Ni₂Pd₄Cu₃ [C2/m] by DFT (r2SCAN) → crystallographic density D_x 10.44 g/cc, signed distance to the hull of all other phases (positive above) 51 meV per atom, cohesive energy 4.19 eV per atom, total density of states (TDOS) at E_F 0.66 per eV per atom
TaVNiPt [Pmmm] by DFT (r2SCAN) → electric field gradient V_zz at V 2.89 ×10²¹ V/m², electric field gradient asymmetry η at the vanadium nucleus 0.43
RhIr₂S₄ [Fd3̄m] by DFT (r2SCAN) → crystallographic density D_x 8.49 g/cc, signed distance to the hull of all other phases (positive above) 96 meV per atom, cohesive energy 4.91 eV per atom
Hf₃ZrAs₂P₂ [P3m1] by DFT (r2SCAN) → ω_p 3.06 eV, square root of the mean-square Fermi velocity 5.32 ×10⁵ m/s, interconnect figure of merit ρλ 30.5 ×10⁻¹⁶ Ω m², minimum plasma energy ħω_p 2.36 eV, maximum Drude plasma frequency 3.35 eV, ρλ product along the best axis 26.1 ×10⁻¹⁶ Ω m²
In₂AlN₂ [Cmc2₁] by DFT (r2SCAN) → V/N 15 Å³/atom
Ga₄TeSe₃ [P6₃mc], at 300 K by r2SCAN+rVV10 → median heat-carrier MFP 110 nm, median phonon group velocity (heat-carrying modes) 2.0 km s⁻¹, median lifetime of heat-carrying phonons 40 ps
Ag₂In [I4/mmm] by DFT (r2SCAN) → mean Ag Bader volume 18.9 Å^3, mean In Bader volume 19.4 Å^3
BaAc₅Te₈ [I4̄] by r2SCAN+rVV10 → crystal elongation from the Wulff construction 1, particle flatness (Wulff model) 1, mean surface energy of the equilibrium morphology 0.66 J m-2, formation energy E_f of 5 nm NPs -1.762 eV per atom, sphericity of the equilibrium crystal shape 0.97, area fraction of {001} facets in the Wulff shape 4.9 %